r2SCAN+D4 gives Hg2SbF7 in C2/m a formation energy of -2.09 eV/atom.
r²SCAN gives Mn4Ni3Cu3Al2 in P-6m2 a formation energy of -0.27 eV/atom.
PET-OMAD-S (machine-learned potential) gives TaVN2 in P-6m2 a formation energy of -1.33 eV/atom.
r²SCAN predicts that La2OsN4 in I4/mmm has a formation energy of -0.92 eV/atom.
r²SCAN gives ZrSnO4 in Pmma a formation energy of -2.55 eV/atom.
LDA gives CuAu-ordered GaAlN2 in P-4m2 (remark: doubtful: it includes the strain energy of another functional's geometry) a formation energy of -1.28 eV/atom.
GGA-PBEsol gives Mn2NiO3 in P-3m1 a formation energy of -0.98 eV/atom.
r²SCAN gives BaUWO7 in Cmcm a formation energy of -2.95 eV/atom.
r²SCAN gives Na2Ba in P6_222 a formation energy of 0.06 eV/atom.
r²SCAN gives CeHf2O6 in Pca2_1 a formation energy of -3.71 eV/atom.
r2SCAN+rVV10 predicts that KAuSe in Cmme has a formation energy of -0.75 eV/atom.
GGA-PBEsol predicts that AgAuSn in R3m has a formation energy of 0.01 eV/atom.